First-principles data

With DFT (PBEsol), we obtain for rock-salt lead monotelluride (#225) (remark: doubtful) a mean Grüneisen parameter at 300 K of 2.086. In the lab, it shows a Grüneisen parameter of 2 (approximate value).
Calculations on Li (Fm-3m) with DFT (PBEsol) (remark: doubtful) yield a mean Grüneisen parameter at 300 K of 0.808. Experimentally, Li (Im-3m) has a Grüneisen parameter of 0.81.